Simulation summary

Na2ZnSnO4 (space group P2/m) was studied in HSE, where its theoretical band gap equals 3.4 eV.
A neutral V_As center in CdInAsS (space group R3m) (As-rich) was studied in r²SCAN+rVV10, where its unrelaxed formation energy equals 2.85 eV.
Within r²SCAN, La2ScPt4Ge3 (space group P-4m2) is found to have an interband ε2 (3 eV) of 10 and an interband ε2 (5 eV) of 8.5.
LaGe3 (space group Cmcm) was studied in r²SCAN, where its volume equals 23 Å³/atom.
Bi3In3Se8 (space group R-3m) was studied in HSE, where its theoretical band gap equals 0.0 eV.
Ba3CaZn4Sn4 (space group C2/m) was studied in r²SCAN, where its density of states within about 0.4 eV of the Fermi level equals 0.260 states/eV per atom.
A neutral V_O center in Ag2Ru2O7 (space group Fd-3m) was studied in r²SCAN, where its change of the net moment by a vacancy equals 0.63 μB.
Within r²SCAN with HSE06 band edges, a S_Se center in Cu2CdGeSe2S2 (space group Fmm2) (at the allowed chemical potentials that minimize its formation energy) is found to have a formation energy with Fermi level in mid gap of 0.01 eV.
Within r²SCAN + SOC, holes in Al8C3N4 (space group R-3m) (remark: The undoped crystal's own electrons and holes change the coefficient by 10 μV/K or more up to 10²¹ per cm³ at 300 K, up to 10²¹ at 600 K and up to 10²¹ at 900 K, and the second set's often at heavier doping and lower temperature too. Those values, of which some even have their sign reversed, hang on the overlap, and on giving electrons and holes the same relaxation time. r2SCAN can close a real gap. HSE06 gives these bands no gap) is found to have a Seebeck coefficient at 300 K (doping 1e+18 per cm³) of 0 μV/K, a Seebeck coefficient at 300 K (doping 1e+19 per cm³) of 0 μV/K, a Seebeck coefficient at 300 K (doping 1e+20 per cm³) of 0 μV/K and a Seebeck coefficient at 300 K (doping 1e+21 per cm³) of -1 μV/K.
Y12Cu6In (space group Im-3) was studied in r²SCAN, where its unscreened plasma energy of free electrons equals 1.54 eV, its lowest plasmon equals 6.76 eV, its plasmonic quality −ε1/ε2 at 633 nm equals 0.17, its sunlight absorbed by an opaque piece equals 43 %, its daylight through a 10 nm film equals 30 % and its mean interband ε2 from 800 to 2500 nm equals 41.
BaIn (space group I4/mmm) was studied in r²SCAN, where its colour CIELAB (L*) equals 74, its colour CIELAB (a*) equals 7, its colour CIELAB (b*) equals 4 and its colour CIELAB (C*) equals 8.
hexagonal boron nitride (0001)/hexagonal molybdenum ditelluride (0001) was studied in r²SCAN+rVV10, where its work of separation equals 0.341 J/m², its shortest distance across equals 3.62 Å and its interface dipole equals -0.243 eV.
A Cl_O center in Bi2O2(SO4) (space group C2/c) (Wyckoff site 8f, x = 0.25, y = 0.47, z = 0.62) was studied in r²SCAN with HSE06 band edges, where its transition level above valence band (+1/0) equals 3.33 eV and its transition level below conduction band (+1/0) equals 0.71 eV.
Sc2PtCu (space group P4/mmm) was studied in r²SCAN, where its interband ε2 (3 eV) equals 5.2 and its interband ε2 (5 eV) equals 12.
CuPt-ordered Ga0.5Al0.5As (space group R3m) (at 0.5 GPa) was studied in r²SCAN, where its change in volume equals -0.645 %.
BaPdSiGe2 (space group Fmm2) was studied in SevenNet-0 (machine-learned potential), where its volume equals 21 Å³/atom.